Calculated properties

Ca2SrBaSb2 (#107) | vdW-DF2 | cell volume V (12 atoms): 458.7 Å³
Si2GeC (P-4m2) | PBEsol | cell volume V (4 atoms): 60.10 Å³ | volume per atom: 15.02 Å³
calcite LuBO3 (R-3c) | HSE06 | cell volume V (hexagonal axes, Z = 6): 341.1 Å³ | volume per atom: 11.37 Å³
Pb3SnSTe3 (#156) | mBEEF | cell volume V (8 atoms): 325.7 Å³ | volume per atom: 40.71 Å³
SbPO4F2 (#85) | r2SCAN | cell volume V: 262.9 Å³ | number of formula units Z: 2
BeLi2S2 (#72) | mBEEF | cell volume V (20 atoms): 287.7 Å³
Nb3SrO6 (#71) | r2SCAN | cell volume V (Z = 4): 505.2 Å³
Ta3SrO4 (#12) | r2SCAN | cell volume V (Z = 20): 2317 Å³ | volume per atom: 14.48 Å³
CuLi8 (#12) | PBEsol | cell volume V (18 atoms): 317.7 Å³
1T-platinum ditelluride | optB86b-vdW | cell volume V (3 atoms): 75.16 Å³
CrSc3O6 (#148) | optB86b-vdW | cell volume V (hexagonal axes): 679.8 Å³ | number of atoms in the cell: 60 | volume per atom: 11.33 Å³
Rh6GeSiAs2 (Amm2) | PBEsol | cell volume V: 316.2 Å³ | number of atoms in the cell: 20
InIBr2Cl2 (#12) | rev-vdW-DF2 | cell volume V (12 atoms): 383.2 Å³
AlNi12Sb3 (#123) | r2SCAN | cell volume V: 194.4 Å³ | number of atoms in the cell: 16
NbCsS2 (#160) | r2SCAN | cell volume V (hexagonal axes, Z = 3): 271.3 Å³
Au5RbCs4 (#87) | PBE | cell volume V (20 atoms): 1001 Å³
γ′-Co3Nb | MACE-MPA-0 (machine-learned potential) | cell volume V: 48.65 Å³ | number of formula units Z: 1
Li2Ge2O5 (Ccc2) | LDA | cell volume V: 436.6 Å³ | number of atoms in the cell: 36
Hf2AuCu (P4/mmm) | PBEsol | cell volume V: 70.53 Å³ | number of atoms in the cell: 4 | volume per atom: 17.63 Å³
Al3Ga5As2Sb6 (#6) | PET-OMat-S+D3(BJ) (machine-learned potential) | cell volume V (16 atoms): 438.2 Å³
AlBNP (#156) | r2SCAN | cell volume V: 45.80 Å³ | number of formula units Z: 1
Nb3WPt2Al6 (R3m) | vdW-DF3-opt2 | cell volume V (hexagonal axes): 553.1 Å³ | number of formula units Z: 3
Hg3MgSe3Te (#156) | HSE06 | cell volume V: 241.2 Å³ | number of atoms in the cell: 8
Ga2In3As3Sb2 (#44) | PBEsol | cell volume V: 566.3 Å³ | number of formula units Z: 2